Calculated properties

Compound, Space group, Theory, Density [g/cm^3], Energy above the lowest-energy combination of other phases [meV atom⁻¹], Energy of cohesion [eV/atom], Density of states at the Fermi level [per eV per atom]
Pa2Sn5Ge, P4/mmm, r2SCAN meta-GGA, 9.77, 25, 4.39, 0.75